First-principles data

With r2SCAN, we obtain for Mg₂HfZr₃N₆ [P1̄, #2] a B0 of 233 GPa.
Calculations on Y₃Au₂Ga [P4/mmm, #123] with HSE12s+SOC yield a B0 of 80 GPa.